When V5Tl3O14 (P31m) is calculated with r²SCAN, the net moment per formula unit is 0.00 μB.

We ran r²SCAN on OsZr4 (I4/m) and found that its net moment per formula unit is 0.00 μB.

We ran r²SCAN on Tl2ZnMg3Y2Gd (Amm2) and found that its net moment per formula unit is 0.00 μB.

When Co3VTi2B3 (Amm2) is calculated with r²SCAN, the net moment per formula unit is 0.00 μB.